WC gives tetragonal CrPt5 (space group #123) a net magnetic moment μ of 0.14 μB per atom.